Simulation summary

With r2SCAN+rVV10 with HSE06 band edges, we obtain for a Cr dopant on a Cu site in CaYCuTeSe₂ (Cmcm, No. 63) (remark: further charges may be stable) a number of unpaired electrons in the +1 charge state of 4 and a number of unpaired electrons in the 0 charge state of 5. With r2SCAN+SOC, we obtain for V₂PdAgS₄ (P3̄m1, No. 164) an enthalpy of formation of -0.84 eV atom⁻¹. Calculations on NdRu2Ge2 (I4/mmm) with r²SCAN yield a G-modulus of 70 GPa and a Young's modulus E of 180 GPa. With r²SCAN, we obtain for LaCoSb₃ (Pbcm, No. 57) a density of states at the Fermi level with spin-orbit coupling of 0.41 per eV per atom. With r²SCAN, we obtain for Ca₆NbO₈ (Fm3̄m, No. 225) an enthalpy of formation of -3.14 eV atom⁻¹. With r²SCAN, we obtain for Y11Cu4Zn9 (Cmmm) an enthalpy of formation of -0.32 eV atom⁻¹. Calculations on LaCu₃P₂ (C2/m, No. 12) with r²SCAN yield an enthalpy of formation of -0.70 eV atom⁻¹. Calculations on CaY₂SnO₆ (R3, No. 146) with r²SCAN (remark: signs depend on the cell's orientation) yield a piezoelectric strain coefficient d11 of -1.0 pC/N, a piezoelectric strain coefficient d14 of 0.4 pC/N, a piezoelectric strain coefficient d15 of -0.5 pC/N, a piezoelectric strain coefficient d22 of 0.3 pC/N, a piezoelectric strain coefficient d31 of -0.1 pC/N and a piezoelectric strain coefficient d33 of -4.4 pC/N. With PBEsol, we obtain for a (100) film of Pd4AgSn (about 8 Å thick (on the ordered crystal's own axes)) a DOS near EF (about ±0.2 eV) of 0.486 states/eV per atom. Calculations on Zr2MoAu (Fm-3m) (+1% biaxial strain in the (001) plane) with EAM (force field) yield a frequency of the lowest Γ-point optical mode (negative values denote imaginary frequencies) of 102.5 1/cm. Calculations on Ba₅HfN₄F₂ (Amm2, No. 38) with r²SCAN yield a b-axis hole effective mass of 0.88 m0, a hole mass parallel to the c-axis of 0.98 m0 and an a-axis hole mass mh,a of 18 m0. Calculations on KAsO₂ (Pbcm, No. 57) (calculated at 300 K) with r²SCAN yield a frequency below which phonons contribute 50% of κL of 58 1/cm and a frequency below which phonons contribute 90% of κL of 320 1/cm. Calculations on LaAs₅ (P2₁/m, No. 11) with r²SCAN yield a me* of 0.50 m0. With r²SCAN, we obtain for Pd9Au2Bi4 (P-3m1) a plasma frequency ωp of 4.73 eV, an rms band velocity at the Fermi level of 7.20 ×10⁵ m/s, a ρ0 × λ of 16.3 ×10⁻¹⁶ Ω m², a lowest free-carrier plasma energy of 3.40 eV, a maximum plasma frequency of 5.27 eV and an electrical resistivity times electron mean free path (ρ·λ) for transport along the best axis of 13.1 ×10⁻¹⁶ Ω m². With vdW-DF-cx, we obtain for SrCrF6 (R-3) a DOS near EF (about ±0.2 eV) of 0.957 states/eV per atom, a spin polarization near the Fermi level of 100 % and a highest spin magnetic moment among all atomic sites of 1.807 Bohr magnetons. Calculations on SnMoSe4 (Cm) with SevenNet-0 (machine-learned potential) (remark: doubtful: it includes the strain energy of another functional's geometry) yield an enthalpy of formation of -0.39 eV atom⁻¹. With r²SCAN, we obtain for MoCoAs₂ (P6₃/mmc, No. 194) a normalized volume derivative of the magnetic moment, (V/M)(dM/dV) of 17.0 and a B of 170 GPa. Calculations on Cs2W3O9(TeO3) (P63) with HSEsol yield a single-crystal elastic constant C33 of 50.1 GPa, a single-crystal elastic constant C44 of 17.5 GPa and a single-crystal elastic constant C66 of 50.3 GPa. With r²SCAN, we obtain for Na₂TaSBr₅ (I4mm, No. 107) (remark: doubtful) a harmonic average of the effective mass of holes over crystal directions of 1.474 m0. With r²SCAN, we obtain for In₂Ru₂O₇ (Fd3̄m, No. 227) a mean atomic volume of 11.3 Å^3/atom. With r2SCAN+rVV10, we obtain for Mg₂SnPBr₃ (P4/nmm, No. 129) a mean atomic volume of 27.4 Å^3/atom. With r²SCAN, we obtain for Mg₂Ir₃Zn₆ (C2/m, No. 12) a Vzz at the Mg nucleus of -1.38 ×10²¹ V/m², a Mg quadrupolar asymmetry parameter ηQ of 0.27, a Mg quadrupolar coupling constant CQ (absolute value) of 6.62 MHz and a maximum magnesium nuclear quadrupole resonance (NQR) frequency of 1.96 MHz. With r²SCAN, we obtain for LaNi₄In₆ (I4̄2m, No. 121) an avg. Im ε_inter for λ from 800 to 2500 nm of 33. Calculations on Sc₄InAl₃N₈ (R3m, No. 160) with DD-r2SCANH yield a calculated energy gap of 1.56 eV.